First-principles data

Task: estimate the r²SCAN result for NiBe4Al (F-43m).
Answer: unit cell volume (Z = 4) 216.0 Å³ and volume per atom 9.000 Å³

Q: What does r²SCAN give for barium neodymium manganese sulfide (BaNd2MnS5) (I4/mcm, No. 140)?
A: The unit cell volume is 861.8 Å³, the number of atoms in the cell is 36 and the volume per atom is 23.94 Å³.